Fe₁₃Ga₃ (Amm2); r²SCAN; volume of the conventional unit cell 387.5 Å³; number of atoms in the cell 32; volume per atom 12.11 Å³
Mn₂FeSn (F4̄3m); r²SCAN; volume of the unit cell (Z = 4) 238.6 Å³
Cr6GaGe (Pm-3); r²SCAN; cell volume 93.65 Å³; number of formula units Z 1
Cr3Si-type Ta₃Si; MACE-MPA-0 (machine-learned potential); unit-cell volume (Z = 2) 129.8 Å³
vacancy-ordered double perovskite Cs₂TeCl₆; PET-MAD-S 1.6 (machine-learned potential); unit cell volume 1173 Å³; number of atoms in the cell 36
Ti2CdC (P63/mmc); r²SCAN; conventional cell volume 119.4 Å³; number of atoms in the cell 8
Mn3GeN (Cmcm); PBE; conventional cell volume (20 atoms) 226.4 Å³
SrMgSnSe₄ (Fdd2); BEEF-vdW; volume of the unit cell 6839 Å³; number of formula units Z 32
CoNbO₃ (R3̄); r2SCAN+rVV10 (remark: not the ground state); unit cell volume (hexagonal axes, 30 atoms) 326.1 Å³
KAgGeCl₆ (F4̄3m); PET-OMat-S (machine-learned potential); unit cell volume 927.7 Å³; number of atoms in the cell 36
Ni₃CuIn₂ (P6̄m2); PBE; unit cell volume (6 atoms) 87.61 Å³
Pd₃Cd₇ (Im3̄m); TM; unit cell volume (40 atoms) 814.9 Å³
MgTiN₂ (R3̄m); r2SCAN+rVV10; cell volume (hexagonal axes) 116.4 Å³; number of atoms in the cell 12
HfNb₅B₄ (P4/m); PBEsol; conventional cell volume 126.5 Å³; number of formula units Z 1
CoSb₆S₂ (P6̄2m); PBEsol; unit cell volume 201.7 Å³; number of atoms in the cell 9
Cs₄VS₄ (P4₂/nmc); r2SCAN+rVV10; volume of the conventional unit cell (18 atoms) 645.1 Å³
HfNbO₄ (P4̄m2); PBEsol; unit cell volume 63.22 Å³; number of formula units Z 1
YNi₃Si₂ (P6/mmm); r2SCAN-L; volume of the conventional unit cell (6 atoms) 83.01 Å³
BaAg2SnSe2S2 (C2); r2SCAN+rVV10; cell volume 420.2 Å³; number of atoms in the cell 16
Zn₄SSe₂Te (P3m1); MACE-MPA-0 (machine-learned potential); conventional cell volume 389.0 Å³; number of formula units Z 2
BiSbTe₃ (C2/m); r2SCAN+D3(BJ); volume of the unit cell 689.2 Å³; number of formula units Z 4
La₄Al₃InSe₈ (Cm); HSE06; cell volume V 803.7 Å³; number of formula units Z 2
BaSc₂TiO₆ (Imm2); MACE-MPA-0+D3(BJ) (machine-learned potential); unit cell volume 258.4 Å³; number of formula units Z 2; volume per atom 12.92 Å³
Li3In3Sn5 (P-43m); HSEsol; cell volume 288.8 Å³; number of atoms in the cell 11; volume per atom 26.25 Å³
Ti₂CF (R3̄m); r²SCAN; volume of the conventional unit cell (hexagonal axes, Z = 3) 135.8 Å³
ZrGeO₄ (I4₁/amd); r²SCAN; volume of the unit cell 282.7 Å³; number of atoms in the cell 24
Sc₂PAs (R3̄m); r²SCAN; cell volume (hexagonal axes) 236.6 Å³; number of formula units Z 3
RaBe₂N₂ (I4/mcm); HSE06; unit cell volume 281.8 Å³; number of atoms in the cell 20
Sc2Pt2Al (P4/mbm); r²SCAN; cell volume V 182.3 Å³; number of atoms in the cell 10
Sn₄AsI₅ (C2/m); PBEsol; unit cell volume 718.4 Å³; number of atoms in the cell 20
NbMoC₂ (P4/mmm); PBEsol; conventional cell volume (Z = 1) 42.30 Å³; volume per atom 10.57 Å³
Ir2ZrSi (Pnma); r²SCAN; unit cell volume (Z = 4) 248.8 Å³